1. PdTa<sub>2</sub> (I4/mcm): SOGGA unit cell volume 202.5 Å³, number of atoms in the cell 12
2. InGeSb (R3m): SOGGA unit cell volume (hexagonal axes, Z = 6) 447.6 Å³